Simulation summary

crystal  symmetry  method  result
Ca4ScAg5  P4/mmm  r2SCAN meta-GGA  imaginary part of the dielectric constant due to interband transitions at 0.5 eV 61; imaginary part of the dielectric constant due to interband transitions at 0.75 eV 21; imaginary part of the dielectric constant due to interband transitions at 1 eV 9.1; imaginary part of the dielectric constant due to interband transitions at 1.25 eV 6.9; imaginary part of the dielectric constant due to interband transitions at 1.5 eV 7.0; imaginary part of the dielectric constant due to interband transitions at 2 eV 7.5
AuAlBr5  C2/c  r2SCAN+rVV10  imaginary part of the dielectric constant due to interband transitions at 0.5 eV 0.60; imaginary part of the dielectric constant due to interband transitions at 0.75 eV 0.14; imaginary part of the dielectric constant due to interband transitions at 1 eV 0.23; imaginary part of the dielectric constant due to interband transitions at 1.25 eV 0.90; imaginary part of the dielectric constant due to interband transitions at 1.5 eV 0.99; imaginary part of the dielectric constant due to interband transitions at 2 eV 0.83
Pd3Pt3In2  Pmmm  r2SCAN meta-GGA  imaginary part of the dielectric constant due to interband transitions at 0.5 eV 42; imaginary part of the dielectric constant due to interband transitions at 0.75 eV 32; imaginary part of the dielectric constant due to interband transitions at 1 eV 29; imaginary part of the dielectric constant due to interband transitions at 1.25 eV 29; imaginary part of the dielectric constant due to interband transitions at 1.5 eV 34; imaginary part of the dielectric constant due to interband transitions at 2 eV 26
Ca3Al2Ge3  Cmcm  r2SCAN meta-GGA  imaginary part of the dielectric constant due to interband transitions at 3 eV 21; imaginary part of the dielectric constant due to interband transitions at 5 eV 6.9
Y2GeS  I41/amd  r2SCAN meta-GGA  imaginary part of the dielectric constant due to interband transitions at 0.5 eV 18; imaginary part of the dielectric constant due to interband transitions at 0.75 eV 16; imaginary part of the dielectric constant due to interband transitions at 1 eV 16; imaginary part of the dielectric constant due to interband transitions at 1.25 eV 14; imaginary part of the dielectric constant due to interband transitions at 1.5 eV 13; imaginary part of the dielectric constant due to interband transitions at 2 eV 9.9
In3Sn  Fm-3m  r2SCAN meta-GGA  imaginary part of the dielectric constant due to interband transitions at 0.5 eV 41; imaginary part of the dielectric constant due to interband transitions at 0.75 eV 39; imaginary part of the dielectric constant due to interband transitions at 1 eV 40; imaginary part of the dielectric constant due to interband transitions at 1.25 eV 58; imaginary part of the dielectric constant due to interband transitions at 1.5 eV 47; imaginary part of the dielectric constant due to interband transitions at 2 eV 19
Ba2NiAs2  C2/m  r2SCAN+rVV10  imaginary part of the dielectric constant due to interband transitions at 3 eV 6.6; imaginary part of the dielectric constant due to interband transitions at 5 eV 7.2
Y5NS5  C2/m  r2SCAN meta-GGA  imaginary part of the dielectric constant due to interband transitions at 3 eV 1.0; imaginary part of the dielectric constant due to interband transitions at 5 eV 6.0
SrMgPt2Ga2  P-3m1  r2SCAN meta-GGA  imaginary part of the dielectric constant due to interband transitions at 0.5 eV 19; imaginary part of the dielectric constant due to interband transitions at 0.75 eV 18; imaginary part of the dielectric constant due to interband transitions at 1 eV 21; imaginary part of the dielectric constant due to interband transitions at 1.25 eV 10; imaginary part of the dielectric constant due to interband transitions at 1.5 eV 11; imaginary part of the dielectric constant due to interband transitions at 2 eV 12
ZrMn2Ni9  P4/mmm  r2SCAN meta-GGA  imaginary part of the dielectric constant due to interband transitions at 0.5 eV 63; imaginary part of the dielectric constant due to interband transitions at 0.75 eV 46; imaginary part of the dielectric constant due to interband transitions at 1 eV 52; imaginary part of the dielectric constant due to interband transitions at 1.25 eV 33; imaginary part of the dielectric constant due to interband transitions at 1.5 eV 26; imaginary part of the dielectric constant due to interband transitions at 2 eV 34
La2Cu2Ag3  C2/m  r2SCAN meta-GGA  imaginary part of the dielectric constant due to interband transitions at 0.5 eV 64; imaginary part of the dielectric constant due to interband transitions at 0.75 eV 42; imaginary part of the dielectric constant due to interband transitions at 1 eV 30; imaginary part of the dielectric constant due to interband transitions at 1.25 eV 27; imaginary part of the dielectric constant due to interband transitions at 1.5 eV 26; imaginary part of the dielectric constant due to interband transitions at 2 eV 16
Pt2ZrIn  P63/mmc  r2SCAN meta-GGA  imaginary part of the dielectric constant due to interband transitions at 0.5 eV 18; imaginary part of the dielectric constant due to interband transitions at 0.75 eV 9.6; imaginary part of the dielectric constant due to interband transitions at 1 eV 16; imaginary part of the dielectric constant due to interband transitions at 1.25 eV 22; imaginary part of the dielectric constant due to interband transitions at 1.5 eV 12; imaginary part of the dielectric constant due to interband transitions at 2 eV 8.8
Mn6FeIr  P4/mmm  r2SCAN meta-GGA  imaginary part of the dielectric constant due to interband transitions at 0.5 eV 29; imaginary part of the dielectric constant due to interband transitions at 0.75 eV 27; imaginary part of the dielectric constant due to interband transitions at 1 eV 29; imaginary part of the dielectric constant due to interband transitions at 1.25 eV 34; imaginary part of the dielectric constant due to interband transitions at 1.5 eV 37; imaginary part of the dielectric constant due to interband transitions at 2 eV 30
Pt5SiSb  P4/mmm  r2SCAN meta-GGA  imaginary part of the dielectric constant due to interband transitions at 0.5 eV 41; imaginary part of the dielectric constant due to interband transitions at 0.75 eV 33; imaginary part of the dielectric constant due to interband transitions at 1 eV 22; imaginary part of the dielectric constant due to interband transitions at 1.25 eV 33; imaginary part of the dielectric constant due to interband transitions at 1.5 eV 36; imaginary part of the dielectric constant due to interband transitions at 2 eV 27
ZrNb2Ga2  P4/mbm  r2SCAN meta-GGA  imaginary part of the dielectric constant due to interband transitions at 0.5 eV 34; imaginary part of the dielectric constant due to interband transitions at 0.75 eV 28; imaginary part of the dielectric constant due to interband transitions at 1 eV 25; imaginary part of the dielectric constant due to interband transitions at 1.25 eV 25; imaginary part of the dielectric constant due to interband transitions at 1.5 eV 19; imaginary part of the dielectric constant due to interband transitions at 2 eV 17
Ba2CaPt4Ga3  P-4m2  r2SCAN meta-GGA  imaginary part of the dielectric constant due to interband transitions at 3 eV 9.0; imaginary part of the dielectric constant due to interband transitions at 5 eV 5.9
La2Pd4CuSn3  P-4m2  r2SCAN meta-GGA  imaginary part of the dielectric constant due to interband transitions at 3 eV 7.2; imaginary part of the dielectric constant due to interband transitions at 5 eV 6.2
EuGa4  I4/mmm  r2SCAN meta-GGA  imaginary part of the dielectric constant due to interband transitions at 3 eV 23; imaginary part of the dielectric constant due to interband transitions at 5 eV 6.4
TiWSi  Pnma  r2SCAN meta-GGA  imaginary part of the dielectric constant due to interband transitions at 0.5 eV 67; imaginary part of the dielectric constant due to interband transitions at 0.75 eV 39; imaginary part of the dielectric constant due to interband transitions at 1 eV 32; imaginary part of the dielectric constant due to interband transitions at 1.25 eV 28; imaginary part of the dielectric constant due to interband transitions at 1.5 eV 24; imaginary part of the dielectric constant due to interband transitions at 2 eV 24
MgNiSn  P4/nmm  r2SCAN meta-GGA  imaginary part of the dielectric constant due to interband transitions at 3 eV 14; imaginary part of the dielectric constant due to interband transitions at 5 eV 8.1
MnAu6Al  I4/mmm  r2SCAN meta-GGA  imaginary part of the dielectric constant due to interband transitions at 0.5 eV 68; imaginary part of the dielectric constant due to interband transitions at 0.75 eV 37; imaginary part of the dielectric constant due to interband transitions at 1 eV 25; imaginary part of the dielectric constant due to interband transitions at 1.25 eV 24; imaginary part of the dielectric constant due to interband transitions at 1.5 eV 19; imaginary part of the dielectric constant due to interband transitions at 2 eV 11
La3Ni3Sn  P63/m  r2SCAN meta-GGA  imaginary part of the dielectric constant due to interband transitions at 0.5 eV 37; imaginary part of the dielectric constant due to interband transitions at 0.75 eV 34; imaginary part of the dielectric constant due to interband transitions at 1 eV 35; imaginary part of the dielectric constant due to interband transitions at 1.25 eV 29; imaginary part of the dielectric constant due to interband transitions at 1.5 eV 28; imaginary part of the dielectric constant due to interband transitions at 2 eV 26
Zr4IrCu3  R-3m  r2SCAN meta-GGA  imaginary part of the dielectric constant due to interband transitions at 0.5 eV 78; imaginary part of the dielectric constant due to interband transitions at 0.75 eV 63; imaginary part of the dielectric constant due to interband transitions at 1 eV 47; imaginary part of the dielectric constant due to interband transitions at 1.25 eV 34; imaginary part of the dielectric constant due to interband transitions at 1.5 eV 27; imaginary part of the dielectric constant due to interband transitions at 2 eV 14
YBiTe  I4/mmm  r2SCAN+rVV10  imaginary part of the dielectric constant due to interband transitions at 0.5 eV 4.8; imaginary part of the dielectric constant due to interband transitions at 0.75 eV 9.1; imaginary part of the dielectric constant due to interband transitions at 1 eV 8.4; imaginary part of the dielectric constant due to interband transitions at 1.25 eV 5.5; imaginary part of the dielectric constant due to interband transitions at 1.5 eV 5.3; imaginary part of the dielectric constant due to interband transitions at 2 eV 6.3
V2Mo  Fmmm  r2SCAN meta-GGA  imaginary part of the dielectric constant due to interband transitions at 3 eV 21; imaginary part of the dielectric constant due to interband transitions at 5 eV 12
ZrNiZn  P-62m  r2SCAN meta-GGA  imaginary part of the dielectric constant due to interband transitions at 3 eV 14; imaginary part of the dielectric constant due to interband transitions at 5 eV 6.7
Y2RhSi2  P4/mbm  r2SCAN meta-GGA  imaginary part of the dielectric constant due to interband transitions at 0.5 eV 25; imaginary part of the dielectric constant due to interband transitions at 0.75 eV 21; imaginary part of the dielectric constant due to interband transitions at 1 eV 22; imaginary part of the dielectric constant due to interband transitions at 1.25 eV 16; imaginary part of the dielectric constant due to interband transitions at 1.5 eV 15; imaginary part of the dielectric constant due to interband transitions at 2 eV 15
Zr5Ge3  P63/mcm  r2SCAN meta-GGA  imaginary part of the dielectric constant due to interband transitions at 0.5 eV 46; imaginary part of the dielectric constant due to interband transitions at 0.75 eV 33; imaginary part of the dielectric constant due to interband transitions at 1 eV 23; imaginary part of the dielectric constant due to interband transitions at 1.25 eV 21; imaginary part of the dielectric constant due to interband transitions at 1.5 eV 22; imaginary part of the dielectric constant due to interband transitions at 2 eV 21
Hf6Ni2N  C2/m  r2SCAN meta-GGA  imaginary part of the dielectric constant due to interband transitions at 0.5 eV 61; imaginary part of the dielectric constant due to interband transitions at 0.75 eV 46; imaginary part of the dielectric constant due to interband transitions at 1 eV 38; imaginary part of the dielectric constant due to interband transitions at 1.25 eV 30; imaginary part of the dielectric constant due to interband transitions at 1.5 eV 27; imaginary part of the dielectric constant due to interband transitions at 2 eV 19
LaCuAl  C2/m  r2SCAN meta-GGA  imaginary part of the dielectric constant due to interband transitions at 0.5 eV 67; imaginary part of the dielectric constant due to interband transitions at 0.75 eV 42; imaginary part of the dielectric constant due to interband transitions at 1 eV 29; imaginary part of the dielectric constant due to interband transitions at 1.25 eV 26; imaginary part of the dielectric constant due to interband transitions at 1.5 eV 24; imaginary part of the dielectric constant due to interband transitions at 2 eV 18
HfTi5Fe6  Cmmm  r2SCAN meta-GGA  imaginary part of the dielectric constant due to interband transitions at 3 eV 33; imaginary part of the dielectric constant due to interband transitions at 5 eV 12
Ag4SO4  I-42m  r2SCAN meta-GGA  imaginary part of the dielectric constant due to interband transitions at 3 eV 2.1; imaginary part of the dielectric constant due to interband transitions at 5 eV 3.2